Calculated properties

r2SCAN meta-GGA gives Mo3Ta (Fm-3m, No. 225) a formation energy of -0.12 eV/atom. r²SCAN+rVV10 predicts that I4/mcm Fe2B(101) on P-3m1 CaCd2P2(10-11) has a shortest distance across of 2.04 Å and an interface dipole of 0.64 eV. r²SCAN+U+rVV10 gives C8H18N2O12Se2V2 (P-1, No. 2) an energy above hull of 220 meV/atom and a density of 2.26 g/cm³. r2SCAN meta-GGA gives Hf3O8Si (P-43m, No. 215) (at a temperature of 600 K) a cubic forces at classical thermal displacements percent of harmonic of 16, a four phonon percent of heat carrying phonons scattering of 14 and a tunnelling percent of conductivity of 18.